CrB-type LaGa (Cmcm) by r2SCAN => magnetisation 0.018 T, spin polarisation at Fermi level 42 %
orthorhombic Bi4Th3Ce (Cmmm, No. 65) by r2SCAN+rVV10 => magnetisation 0.051 T, spin polarisation at Fermi level 14 %
SrCa2MgNi (P4/mmm) by r2SCAN => magnetisation 0.040 T, spin polarisation at Fermi level -4 %
triclinic Pu4AgO12 (P-1, No. 2) by r2SCAN+U => magnetisation 0.46 T
tetragonal ZnTaTi2 (P4/mmm, No. 123) by r2SCAN => magnetisation 0.25 T, spin polarisation at Fermi level 20 %
tetragonal Pu3BiK4O12 (I4/mmm, No. 139) by r2SCAN => magnetisation 0.18 T
trigonal MnCu2Cs3Cl9 (P-3m1, No. 164) by r2SCAN+U+rVV10 => magnetisation 0.096 T, spin polarisation at Fermi level 100 %
cubic RhNi7 (Fm-3m, No. 225) by r2SCAN => magnetisation 0.82 T, spin polarisation at Fermi level -74 %
tetragonal NbLaGe (P4/nmm, No. 129) by r2SCAN => magnetisation 0.11 T, spin polarisation at Fermi level 48 %
Bi2CuTiS5 (Cmc21) by r2SCAN+rVV10 => magnetisation 0.027 T, spin polarisation at Fermi level 44 %
K2CoPd2O6 (C2/m) by r2SCAN+U => magnetisation 0.23 T
monoclinic URb2CsCl6 (P21/c, No. 14) by r2SCAN+U => magnetisation 0.093 T